First-principles data

With r2SCAN+rVV10, we obtain for hexagonal CuI (10-10)/InP (111)B an ideal work of separation of 0.788 J/m2, a minimum distance across the interface d_min of 2.21 angstrom and an interface dipole of 0.562 eV.

Calculations on Cu3TaS4 (110)/zinc-blende BN (110) with r2SCAN+rVV10 yield an ideal work of separation of 0.581 J/m2, a minimum distance across the interface d_min of 1.92 angstrom and an interface dipole of -0.656 eV.

With r2SCAN+rVV10, we obtain for PrOBr (001)/BiS2 (10-1) an ideal work of separation of 0.42 J/m2, a minimum distance across the interface d_min of 3.12 angstrom and an interface dipole of 0.18 eV.

Calculations on Bi2O2Se (112)/Ca2GeO4 (100) with r2SCAN+rVV10 yield an ideal work of separation of 1.36 J/m2, a minimum distance across the interface d_min of 2.29 angstrom and an interface dipole of 1.58 eV.

Calculations on NaTlO2 (10-11)/CaGe2O5 (100) with r2SCAN+rVV10 yield an ideal work of separation of 1.75 J/m2, a minimum distance across the interface d_min of 1.74 angstrom and an interface dipole of -3.04 eV.

With r2SCAN+rVV10, we obtain for CuSbS2 (001)/ZnO (10-10) an ideal work of separation of 0.714 J/m2, a minimum distance across the interface d_min of 2.21 angstrom and an interface dipole of -0.245 eV.

Calculations on Ba3Nb2O8 (0001)/Ba3As2O8 (0001) with r2SCAN+rVV10 yield an ideal work of separation of 1.49 J/m2, a minimum distance across the interface d_min of 2.76 angstrom and an interface dipole of -0.341 eV.

Calculations on KLaS2 (10-14)/AlAs (110) with r2SCAN+rVV10 yield an ideal work of separation of 0.57 J/m2, a minimum distance across the interface d_min of 2.30 angstrom and an interface dipole of -1.48 eV.

Calculations on BaZrO3 (110)/LaInO3 (001) with r2SCAN+rVV10 yield an ideal work of separation of 2.89 J/m2, a minimum distance across the interface d_min of 2.11 angstrom and an interface dipole of 0.101 eV.

Calculations on CuAu3 (111)/ZnGeO3 (0001) with r2SCAN+rVV10 (remark: this method failed a lab check: work of separation) yield an ideal work of separation of 1.06 J/m2.

With r2SCAN+rVV10, we obtain for BeS (100)/OsSb2 (101) an ideal work of separation of 1.13 J/m2, a minimum distance across the interface d_min of 2.31 angstrom and an interface dipole of 0.65 eV.

Calculations on In (110)/AuSn (10-11), lattice match 3 with r2SCAN+rVV10 yield an ideal work of separation of 1.46 J/m2, a minimum distance across the interface d_min of 2.74 angstrom and a work function difference (In minus AuSn) of -0.520 eV.

With r2SCAN+rVV10, we obtain for BaF2 (110)/RbTmS2 (10-14) an ideal work of separation of 0.700 J/m2, a minimum distance across the interface d_min of 2.28 angstrom and an interface dipole of -2.20 eV.

Calculations on ScAlN2 (100) [wurtzite (11-20)]/SrMg2Sb2 (10-11) with r2SCAN+rVV10 yield an ideal work of separation of 1.03 J/m2, a minimum distance across the interface d_min of 2.06 angstrom and an interface dipole of -0.72 eV.

With r2SCAN+rVV10, we obtain for TiSb2 (110)/Pd3Sn (111) an ideal work of separation of 2.45 J/m2, a minimum distance across the interface d_min of 2.58 angstrom and a work function difference (TiSb2 minus Pd3Sn) of -0.12 eV.

With r2SCAN+rVV10, we obtain for Mg (0001)/YMg (110) an ideal work of separation of 1.64 J/m2, a minimum distance across the interface d_min of 2.93 angstrom and a work function difference (Mg minus YMg) of 0.0928 eV.